Calculated properties

When MgPt₇In₂P₂ (I4/mmm) is calculated with r²SCAN, the reflectance (450 nm) is 60 %, the reflectance (550 nm) is 62 %, the reflectance (633 nm) is 62 % and the reflectance (650 nm) is 62 %. We ran r²SCAN on ordered ZnIn₀.₅Ga₄.₅ (P6/mmm) and found that its reflectance (450 nm) is 86 %, its reflectance (550 nm) is 86 %, its reflectance (633 nm) is 85 % and its reflectance (650 nm) is 85 %. When La₅Pt₃Cu₂Al₁₅ (I4mm) is calculated with r²SCAN, the reflectance (450 nm) is 53 %, the reflectance (550 nm) is 56 %, the reflectance (633 nm) is 58 % and the reflectance (650 nm) is 59 %. When Ca2N (R-3m) is calculated with r2SCAN+rVV10, the reflectance (450 nm) is 20 %, the reflectance (550 nm) is 21 %, the reflectance (633 nm) is 17 % and the reflectance (650 nm) is 16 %. When Ta₂NbRh₃ (Pmma) is calculated with r²SCAN, the reflectance (450 nm) is 56 %, the reflectance (550 nm) is 57 %, the reflectance (633 nm) is 59 % and the reflectance (650 nm) is 60 %. We ran r²SCAN on Th2ScAl3 (P63/mmc) and found that its reflectance (450 nm) is 67 %, its reflectance (550 nm) is 67 %, its reflectance (633 nm) is 67 % and its reflectance (650 nm) is 67 %. We ran r²SCAN on V₁₂Ge₃As (Pmmm) and found that its reflectance (450 nm) is 59 %, its reflectance (550 nm) is 60 %, its reflectance (633 nm) is 61 % and its reflectance (650 nm) is 60 %. When Co2CuAl3 (P4/mmm) is calculated with r²SCAN, the reflectance (450 nm) is 39 %, the reflectance (550 nm) is 45 %, the reflectance (633 nm) is 52 % and the reflectance (650 nm) is 54 %. We ran r2SCAN+rVV10 on Ca₂S (R3̄m) and found that its reflectance (450 nm) is 4 %, its reflectance (550 nm) is 28 %, its reflectance (633 nm) is 53 % and its reflectance (650 nm) is 57 %. We ran r²SCAN on Ti₅NiIr₄ (P4/mmm) and found that its reflectance (450 nm) is 53 %, its reflectance (550 nm) is 52 %, its reflectance (633 nm) is 51 % and its reflectance (650 nm) is 50 %. When ScRhPdGa (I-4m2) is calculated with r²SCAN, the reflectance (450 nm) is 44 %, the reflectance (550 nm) is 48 %, the reflectance (633 nm) is 55 % and the reflectance (650 nm) is 55 %. When IrPdIn2 (P4/mmm) is calculated with r²SCAN, the reflectance (450 nm) is 40 %, the reflectance (550 nm) is 41 %, the reflectance (633 nm) is 49 % and the reflectance (650 nm) is 51 %. When LaFeAl₅ (P4/mmm) is calculated with r²SCAN, the reflectance (450 nm) is 53 %, the reflectance (550 nm) is 57 %, the reflectance (633 nm) is 59 % and the reflectance (650 nm) is 59 %. When Au₆Al₂Ge (C2/m) is calculated with r²SCAN, the reflectance (450 nm) is 66 %, the reflectance (550 nm) is 71 %, the reflectance (633 nm) is 74 % and the reflectance (650 nm) is 74 %. We ran r²SCAN on FeNiRhGa (F4̄3m) and found that its reflectance (450 nm) is 57 %, its reflectance (550 nm) is 50 %, its reflectance (633 nm) is 50 % and its reflectance (650 nm) is 49 %. When RhZnIn (Cmcm) is calculated with r²SCAN, the reflectance (450 nm) is 37 %, the reflectance (550 nm) is 37 %, the reflectance (633 nm) is 52 % and the reflectance (650 nm) is 54 %. When Ti8Cu3Zn (P4/mmm) is calculated with r²SCAN, the reflectance (450 nm) is 55 %, the reflectance (550 nm) is 61 %, the reflectance (633 nm) is 59 % and the reflectance (650 nm) is 59 %. When PdCu2Zn3 (P4/mmm) is calculated with r²SCAN, the reflectance (450 nm) is 53 %, the reflectance (550 nm) is 75 %, the reflectance (633 nm) is 86 % and the reflectance (650 nm) is 87 %. When IrPd₂Zn₃Ga₃ (P6̄2m) is calculated with r²SCAN, the reflectance (450 nm) is 55 %, the reflectance (550 nm) is 59 %, the reflectance (633 nm) is 62 % and the reflectance (650 nm) is 62 %. We ran r²SCAN on LaB2C (Pbam) and found that its reflectance (450 nm) is 35 %, its reflectance (550 nm) is 40 %, its reflectance (633 nm) is 41 % and its reflectance (650 nm) is 41 %. When YMn₄B (P6/mmm) is calculated with r²SCAN, the reflectance (450 nm) is 49 %, the reflectance (550 nm) is 49 %, the reflectance (633 nm) is 52 % and the reflectance (650 nm) is 52 %. We ran r²SCAN on Sc₃Ni₃Si (C2/m) and found that its reflectance (450 nm) is 50 %, its reflectance (550 nm) is 54 %, its reflectance (633 nm) is 57 % and its reflectance (650 nm) is 58 %. We ran r²SCAN on Ru₄RhAl₅ (P4/mmm) and found that its reflectance (450 nm) is 38 %, its reflectance (550 nm) is 31 %, its reflectance (633 nm) is 46 % and its reflectance (650 nm) is 52 %. When Sc₄PdCuGa₂ (R3̄m) is calculated with r²SCAN, the reflectance (450 nm) is 38 %, the reflectance (550 nm) is 42 %, the reflectance (633 nm) is 43 % and the reflectance (650 nm) is 42 %.